- P2S8Ti (P-4n2): r²SCAN+rVV10 average QTAIM atomic volume of Ti 8.9 Å^3, average QTAIM atomic volume of P 9.8 Å^3, average QTAIM atomic volume of S 29.1 Å^3
- AsGe2Ru3Sc3 (P-62m): DFT-r2SCAN real part of the dielectric function at 633 nm 11, absorptive part ε_2 of the complex permittivity for 633 nm light 18
- Li2Mg2NO9P3 (P2_13), H interstitial: r²SCAN with HSE06 band edges (+/−) thermodynamic transition level above the valence band edge 4.23 eV, (+/−) thermodynamic transition level below the conduction band edge 3.23 eV
- InRu3V2 (P4/mmm): DFT-PBEsol volume 14.2 Å³/atom